DFT results

Cs3RbTl2H6 (space group P-3m1); r2SCAN+rVV10 shifted to the HSE06 gap; refractive index in the long-wavelength limit 2.06; ε_inf 4.25; n(589 nm) 2.26; static electronic birefringence 0.017; Δn(589 nm) 0.047; direct optical absorption onset E_onset at 1 μm⁻¹ 2.53 eV
LiInC (space group F-43m); r2SCAN; harmonic mean of the directional hole effective masses 0.101 mₑ
HfFe5 (space group F-43m), at 5 GPa; PBEsol; min. optical phonon freq. at Γ (imag. as negative) 174.4 cm-1
ZnGa2GeN4 (space group I-42m); r2SCAN; V/N 11.3 Å^3/atom
AgAuSn2 (space group P4/mmm), on the lattice of AgInSn2; HSE06; min. optical phonon freq. at Γ (imag. as negative) -27.51 cm-1
YPd4Au3 (space group Pmma); r2SCAN; density of electronic states at ε_F 0.31 per eV per atom
Ga0.8Ta0.2O1.7 gate dielectric on InAs; dielectric-dependent PBE0 (remark: a learned potential made the glass; this method failed its lab check); calculated insulator band gap 5.478 eV
LaCuAuGe2 (space group I-4m2); PBEsol; stiffness matrix element C33 172.8 GPa; stiffness matrix element C44 35.65 GPa; polycrystalline Poisson's ratio ν (Hill average) 0.325; longitudinal sound speed in the polycrystalline material 4.130 km s⁻¹; aggregate shear-wave velocity V_S 2.102 km s⁻¹; Debye temperature (elastic) 262.8 K
B1 lead selenide, XPS Pb 4f signal, reference: lead, in space group 225; r2SCAN; BE relative to the VBM 137.33 eV; core-level shift (CLS) 0.43 eV; core-level shift in the initial-state approximation -0.27 eV; final-state contribution to the core-level shift 0.70 eV
ZnHfO3 (space group R-3); LDA (remark: doubtful); harmonic mean of the directional hole effective masses 1.593 mₑ
CrAu6Zn (space group P4/mmm); r2SCAN; unsigned on-site spin magnetic moment (Cr, w/ SOC) 3.86 μ_B
YSeS (space group P1); r2SCAN+D3(BJ)-ATM; V/N 24.5 Å^3/atom
V3NbHf2N6 (space group P3m1); MACE-MPA-0 (machine-learned potential) (remark: without LO-TO splitting); highest optical phonon frequency at Γ 529 cm-1
TaCu3Po4 (space group P-43m), temperature: 900, bands: hse06, carriers: electrons, doping: 19; strained cells' stresses (r2SCAN); longitudinal modulus used as AMSET input 58 GPa
Fe3Rh4In (space group P4/mmm); r2SCAN; shear modulus 70.1 GPa; Young modulus 188 GPa; Poisson's ratio 0.34; theoretical density 10.1 g/cc; bulk modulus (K) 199 GPa; A^U 1.2
MgSiAsP (space group I2_12_12_1), vacant P site (Vac(P)); HSE06 (remark: further charges may be stable); transition level (+/3+) above E_v 0.28 eV; transition level (+/3+) below E_c 1.61 eV; donor level (0/+) above E_v 0.88 eV; donor level (0/+) below E_c 1.01 eV; acceptor level (-/0) above E_v 1.03 eV; acceptor level (-/0) below E_c 0.86 eV
SrBiBS4 (space group C2/m), holes; r2SCAN + SOC; Seebeck coefficient (1e+18 cm⁻³ doping, 300 K) 496 μV/K; Seebeck coefficient (1e+19 cm⁻³ doping, 300 K) 300 μV/K; Seebeck coefficient (1e+20 cm⁻³ doping, 300 K) 129 μV/K; Seebeck coefficient (1e+21 cm⁻³ doping, 300 K) 35 μV/K
amorphous Hf56Al35Si9 oxynitride with 30% N; r2SCAN+rVV10 (remark: a learned potential made the glass); minimum thermal conductivity κ_min at room temperature from the Cahill model 1.1 W/m·K; Cahill-Pohl minimum thermal conductivity at high temperature 1.2 W/m·K; longitudinal elastic wave speed 5.52 km s⁻¹; shear-wave velocity V_S 2.92 km s⁻¹
RuTeS (space group P21/c); HSE06; calculated bandgap 1.50 eV
Zr2NbCu (space group P4/mmm); r2SCAN; modulus of the niobium nuclear quadrupole coupling e²Qq/h 57.5 MHz; highest-frequency Nb NQR line 9.59 MHz; principal EFG component V_zz at the Cu site -2.33 ×10²¹ V/m²; quadrupole asymmetry parameter for copper 0.00; modulus of the copper nuclear quadrupole coupling e²Qq/h 12.4 MHz; highest-frequency Cu NQR line 6.20 MHz
ZnMoN2 (space group R3m); HSE06; calculated minimum direct energy gap 2.48 eV
Rb2KTmF6 (space group C2/m); HSE06 (remark: 4f levels left out); calculated minimum direct energy gap 8.66 eV
BaCuAs (space group P-6m2); vdW-DF2; min. optical phonon freq. at Γ (imag. as negative) 83.62 cm-1
silver (Ag) (space group Fm-3m), +1.6% uniaxial strain along [111], other dimensions held; r2SCAN; product of resistivity and electron mean free path in the ab plane 8.543 10⁻¹⁶ Ω m²; ρ_0λ along c 8.681 10⁻¹⁶ Ω m²; elastic strain energy 2.002 meV/atom; applied uniaxial stress (σ > 0 for tension) 2.469 GPa